DFT results

Crystal  Space group  Functional  Result
IrGe  P213  HSE06 hybrid DFT  conventional cell volume (Z = 4) 114.6 Å³; volume per atom 14.33 Å³
Ag3Au8  C2/m  r2SCAN meta-GGA  unit cell volume (22 atoms) 384.1 Å³
GaCd3Sb3  P21/c  r²SCAN+rVV10  unit cell volume 826.6 Å³; number of formula units Z 4
In3Al3Rh2  Pmc21  optPBE-vdW  volume of the unit cell 306.7 Å³; number of formula units Z 2
In2Rh3S2 shandite  -  GGA-PBEsol  volume of the conventional unit cell (hexagonal axes, Z = 3) 365.5 Å³
Hg3Te2Se  Pm  r2SCAN meta-GGA  unit-cell volume 402.8 Å³; number of formula units Z 2; volume per atom 33.57 Å³
Zn4Rh8CdMgGe2  I4/mmm  r²SCAN+D3(BJ)-ATM+SOC  cell volume V (32 atoms) 440.5 Å³
MgZn3S4  R-3m  GGA-PBE  volume of the unit cell (hexagonal axes) 406.6 Å³; number of atoms in the cell 24
CuBaB2O5  C2  r2SCAN meta-GGA  cell volume V (Z = 2) 236.9 Å³
Ru3As2  P-3m1  HSE06 hybrid DFT  unit cell volume (5 atoms) 74.73 Å³
Zn5PbS4Te2  Cm  PET-MAD-S 1.6 (machine-learned potential)  volume of the unit cell 585.0 Å³; number of atoms in the cell 24; volume per atom 24.37 Å³
PtRh2V  Ama2  r2SCAN meta-GGA  unit cell volume 220.6 Å³; number of atoms in the cell 16
AlGaBaTe4  P4/nbm  r²SCAN+rVV10  conventional cell volume 487.1 Å³; number of formula units Z 2
SnNi5  Cmmm  GGA-PBEsol  conventional cell volume (12 atoms) 140.7 Å³
Sb4Se3  R-3m  GGA-PBE  unit cell volume (hexagonal axes, 21 atoms) 618.2 Å³; volume per atom 29.44 Å³
Lu6WO12  R-3  r²SCAN+rVV10  cell volume V (hexagonal axes, 57 atoms) 720.5 Å³
Pt6Ge2Si  P-62m  MACE-MPA-0 (machine-learned potential)  unit cell volume (9 atoms) 138.5 Å³
ZnHgCd2Se4  P-4m2  GGA-PBEsol  unit cell volume (8 atoms) 214.9 Å³
CuBiBaF7  Pc  r2SCAN meta-GGA  unit cell volume 592.8 Å³; number of atoms in the cell 40; volume per atom 14.82 Å³
TiNaS2  R-3m  DFT-LDA  conventional cell volume (hexagonal axes) 202.7 Å³; number of atoms in the cell 12; volume per atom 16.89 Å³
Zr3PtO  Cmcm  r2SCAN meta-GGA  unit cell volume 341.2 Å³; number of formula units Z 4; volume per atom 17.06 Å³
CoW4Si  I422  r2SCAN meta-GGA  conventional cell volume 170.4 Å³; number of formula units Z 2; volume per atom 14.20 Å³
Li3AuI4  Pmn21  r²SCAN+rVV10  volume of the conventional unit cell 513.1 Å³; number of atoms in the cell 16
KH  Fm-3m  GGA-PBEsol  volume of the unit cell 176.0 Å³; number of formula units Z 4